Cs4Ge(P2S6)2 (C2/c, No. 15) | r²SCAN+rVV10 | conduction-band effective mass 4° off the bc-plane normal 1.5 m_e | electron effective mass in a direction tilted 4 degrees from the c axis 2.0 m_e | electron effective mass me* along the b direction 5.0 m_e
TiOF2 (P4/mmm, No. 123) | r²SCAN | me* (∥ ab) 1.1 m_e
SrU2S5 (P21/c) | r²SCAN | electron effective mass in a direction tilted 8 degrees from the c axis 4.9 m_e | electron effective mass me* along the b direction 14 m_e | conduction-band effective mass 8° off the bc-plane normal 39 m_e
SrRh2P2 (P3221, No. 154) | r²SCAN | me* (∥ ab) 0.45 m_e | electron effective mass me* along the c direction 0.60 m_e
CaRh2P2 (P3221) | r²SCAN | me* (∥ ab) 0.44 m_e | electron effective mass me* along the c direction 0.59 m_e
Rb2In2B2P4O16(OH)2 (P-1, No. 2) | r²SCAN | effective electron mass at 19° to the [1−11] direction 0.51 m_e | effective electron mass at 29° to the [11−1] direction 0.62 m_e | effective electron mass at 15° to the [011] direction 0.77 m_e
CaFe2Cl6 (C2/m, No. 12) | r²SCAN+U+rVV10 | electron effective mass me* along the b direction 1.6 m_e | a-axis electron effective mass 5.6 m_e
C8H10N4 (P21/c, No. 14) | r²SCAN+rVV10 | conduction-band effective mass along the [101] axis 1.3 m_e | electron effective mass at 20° from the a axis 4.0 m_e | electron effective mass me* along the b direction 11 m_e
ZnGaAlSe4 (I-4) | r²SCAN | me* (∥ ab) 0.18 m_e | electron effective mass me* along the c direction 0.27 m_e
Nd(HSeO3)(SeO3)·2H2O (P212121, No. 19) | r²SCAN+rVV10 | electron effective mass me* along the c direction 3.0 m_e | electron effective mass me* along the b direction 3.2 m_e | a-axis electron effective mass 4.4 m_e
C10H16N2O7 (P1, No. 1) | r²SCAN+rVV10 | a-axis electron effective mass 4.4 m_e